Computed values

MACE-MPA-0 (machine-learned potential) gives Al2 As7 Ga6 N1 (space group No. 156) a unit cell volume (Z = 1) of 353.4 Å³.
GGA-PBEsol predicts that Br6 Cd2 In1 Na1 (space group No. 146) has a unit cell volume (hexagonal axes) of 896.9 Å³ and a number of formula units Z of 3.
PET-OMat-S (machine-learned potential) gives Co3 P2 Sc1 (space group No. 191) a unit-cell volume of 74.92 Å³, a number of atoms in the cell of 6 and a volume per atom of 12.49 Å³.
r2SCAN meta-GGA predicts that Mg2 O3 Zn1 (space group No. 36) has a cell volume V (24 atoms) of 283.4 Å³ and a volume per atom of 11.81 Å³.
SevenNet-l3i5+D3(BJ) (machine-learned potential) predicts that Cd2 O1 Se1 (space group No. 122) has a volume of the conventional unit cell of 347.2 Å³ and a number of atoms in the cell of 16.
r²SCAN+rVV10 predicts that schafarzikite-type MgSb₂O₄ has a unit cell volume (Z = 4) of 422.5 Å³ and a volume per atom of 15.09 Å³.
MACE-MPA-0 (machine-learned potential) gives O4 Ta1 Ti1 (space group No. 115) a cell volume (6 atoms) of 63.23 Å³ and a volume per atom of 10.54 Å³.
r²SCAN+U predicts that ZnNiFeO(PO4)2 (space group Pnma) has a volume of the conventional unit cell (56 atoms) of 624.4 Å³ and a volume per atom of 11.15 Å³.
r2SCAN meta-GGA predicts that Cd2 Mg1 Te3 (space group No. 8) has a cell volume of 416.6 Å³, a number of formula units Z of 2 and a volume per atom of 34.72 Å³.
r2SCAN meta-GGA predicts that PbO2 (space group Pa-3) has a cell volume V of 196.4 Å³ and a number of formula units Z of 4.
r²SCAN+rVV10 gives CsCl-type CuBe a volume of the unit cell of 18.96 Å³ and a number of atoms in the cell of 2.
r²SCAN+rVV10 gives La4 Pb3 (space group No. 220) a unit cell volume of 961.0 Å³ and a number of formula units Z of 4.
r²SCAN+rVV10 gives Bi1 O3 Y1 (space group No. 161) a cell volume (hexagonal axes) of 465.0 Å³ and a number of formula units Z of 6.
r2SCAN meta-GGA predicts that Cl2 K1 (space group No. 139) has a cell volume V of 389.1 Å³ and a number of formula units Z of 4.
r2SCAN meta-GGA predicts that Cr1 Mg2 S8 Sc3 (space group No. 166) has a cell volume (hexagonal axes, Z = 3) of 879.5 Å³.
r²SCAN+rVV10 predicts that Janus SnSSe has a volume of the unit cell of 73.93 Å³ and a number of formula units Z of 1.